First-principles data

Compound; Method; Remark; Result
P2_13 PdGa(111)/P6_3/mmc BN(0001) stack; r2SCAN+rVV10; this method failed a lab check: work of separation; work of separation (WoS) 0.55 J/m^2
Pnma CuSbS2(001)/Pmn2_1 Cu2ZnSiS4(010) stack; r2SCAN+rVV10; -; "work of separation (WoS) 0.870 J/m^2; shortest interatomic distance across the interface 2.26 Å; interface dipole (ID) 0.438 eV"
Fm-3m LaMg3(100) on P2/c ZnWO4(110); r2SCAN+rVV10; this method failed a lab check: work of separation; work of separation (WoS) 2.32 J/m^2
Pnma HfSi(210)/P4/mmm TiAlN2(001) [rock salt (100)] stack; r2SCAN+rVV10; -; "work of separation (WoS) 2.27 J/m^2; shortest interatomic distance across the interface 2.38 Å; Φ(film) − Φ(substrate) 2.53 eV"
R-3m RbYS2(0001)/F-43m InP(111)A stack, coincidence cell 3; r2SCAN+rVV10; -; "work of separation (WoS) 0.323 J/m^2; shortest interatomic distance across the interface 3.42 Å; interface dipole (ID) -1.57 eV"
Pt-ended PtCoO2(0001)/CuZn(110) interface; r2SCAN+rVV10; this method failed its lab check; "interfacial cleavage energy 5.01 J/m^2; adhesion energy Wad (capped at twice the metal's surface energy) 3.23 J/m^2; Young's contact angle 0 degrees"
I4/mmm In(110)/P6/mmm NbAu2(10-11) stack; r2SCAN+rVV10; -; "work of separation (WoS) 2.20 J/m^2; shortest interatomic distance across the interface 2.71 Å; Φ(film) − Φ(substrate) -0.663 eV"
P6_3/mmc MoSe2(0001)/I-42m Ag2ZnSnS4(001) stack; r2SCAN+rVV10; -; "work of separation (WoS) 0.406 J/m^2; shortest interatomic distance across the interface 2.72 Å; interface dipole (ID) -0.470 eV"
Fm-3m MgS(100)/Cmc2_1 Ag5SbS4(010) stack; r2SCAN+rVV10; -; "work of separation (WoS) 0.410 J/m^2; shortest interatomic distance across the interface 2.52 Å; interface dipole (ID) -0.511 eV"
P4_2/nmc Nb4O5(100)/Fm-3m NbC(100) stack; r2SCAN+rVV10; -; "work of separation (WoS) 3.07 J/m^2; shortest interatomic distance across the interface 2.12 Å; Φ(film) − Φ(substrate) 0.671 eV"
Pbcn Mo2C(101)/R-3m BaSiF6(11-20) stack; r2SCAN+rVV10; this method failed a lab check: work of separation; work of separation (WoS) 0.489 J/m^2
I4/mmm In(101) on F-43m BAs(110), fit 3; r2SCAN+rVV10; this method failed a lab check: work of separation; work of separation (WoS) 1.09 J/m^2
F-43m SiGe(110)/I-42d CuGaSe2(110) stack; r2SCAN+rVV10; -; "interfacial separation energy per unit area 1.83 J/m^2; shortest interatomic distance across the interface 2.31 Å"
P6_3/mmc AgCoO2(10-10)/F-43m GaAs(110) stack; r2SCAN+rVV10; -; "work of separation (WoS) 0.873 J/m^2; shortest interatomic distance across the interface 1.95 Å; interface dipole (ID) 0.117 eV"
Fm-3m LiBr(100) on F-43m CuCl(110), fit 2; r2SCAN+rVV10; -; "work of separation (WoS) 0.144 J/m^2; shortest interatomic distance across the interface 2.99 Å; interface dipole (ID) -0.173 eV"
P6_3/mmc Ru(10-10)/Fm-3m LiF(100) stack; r2SCAN+rVV10; this method failed a lab check: work of separation; work of separation (WoS) 0.692 J/m^2
P4_2/mnm MnF2(100)/I4/mmm Ba2ZrS4(001) stack; r2SCAN+rVV10; -; "work of separation (WoS) 0.95 J/m^2; shortest interatomic distance across the interface 2.47 Å; interface dipole (ID) 1.71 eV"
R-3m CuGaO2(01-12) on Pbam PbZrO3(001); r2SCAN+rVV10; -; "work of separation (WoS) 1.63 J/m^2; shortest interatomic distance across the interface 2.02 Å; interface dipole (ID) 1.67 eV"
Fm-3m K2Se(110)/Fm-3m LaN(100) stack; r2SCAN+rVV10; -; "work of separation (WoS) 0.449 J/m^2; shortest interatomic distance across the interface 3.13 Å; interface dipole (ID) -0.328 eV"
Pm-3m KHgF3(100)/I4/mmm Sr3Ti2O7(001) stack; r2SCAN+rVV10; -; "work of separation (WoS) 1.41 J/m^2; shortest interatomic distance across the interface 2.10 Å; interface dipole (ID) 1.55 eV"
Fm-3m MnSe(100)/Pna2_1 CdP2(100) stack; r2SCAN+rVV10; -; "work of separation (WoS) 0.66 J/m^2; shortest interatomic distance across the interface 2.61 Å; interface dipole (ID) 0.15 eV"
F-43m AlSb(110)/F-43m NbFeSb(110) stack; r2SCAN+rVV10; -; "work of separation (WoS) 2.42 J/m^2; shortest interatomic distance across the interface 2.53 Å; interface dipole (ID) -0.168 eV"
Pm-3m Sc3InN(111) on P63mc AlN(0001)B, fit 2; r2SCAN+rVV10; this method failed a lab check: work of separation; work of separation (WoS) 4.20 J/m^2
P6/mmm NbAu2(11-20)/P4mm PbTiO3(100) stack; r2SCAN+rVV10; this method failed a lab check: work of separation; work of separation (WoS) 1.75 J/m^2
P4/nmm SrTiN2(001)/F-43m GaAs(110) stack; r2SCAN+rVV10; -; "work of separation (WoS) 0.776 J/m^2; shortest interatomic distance across the interface 1.95 Å; interface dipole (ID) -2.68 eV"
I4/mmm Bi2O2Te(101)/Fd-3m Ge(111) stack; r2SCAN+rVV10; -; "work of separation (WoS) 1.09 J/m^2; shortest interatomic distance across the interface 1.82 Å"
P6_3mc CuI(11-20)/Pcca BiGaO3(100) stack; r2SCAN+rVV10; -; "work of separation (WoS) 0.36 J/m^2; shortest interatomic distance across the interface 1.99 Å; interface dipole (ID) 1.43 eV"
Fm-3m VH2(111) on Pm-3m HoTl(111); r2SCAN+rVV10; -; "work of separation (WoS) 1.76 J/m^2; shortest interatomic distance across the interface 2.34 Å; Φ(film) − Φ(substrate) 1.48 eV"
P2_1/m ZrSe3(001)/Ima2 Ca2Ga2O5(010) stack; r2SCAN+rVV10; -; "work of separation (WoS) 0.378 J/m^2; shortest interatomic distance across the interface 2.83 Å; interface dipole (ID) -0.656 eV"
bilayer MgAl2S4; r2SCAN+rVV10; this method failed a lab check: work of separation; reversible work of separation per unit interface area 0.24 J/m^2
P63/mmc Mg(0001) on Fm-3m BaF2(111); r2SCAN+rVV10; this method failed a lab check: work of separation; work of separation (WoS) 0.353 J/m^2
Pnma NiGe(001) on Fm-3m ScAs(100); r2SCAN+rVV10; -; "work of separation (WoS) 1.30 J/m^2; shortest interatomic distance across the interface 2.47 Å; Φ(film) − Φ(substrate) 0.25 eV"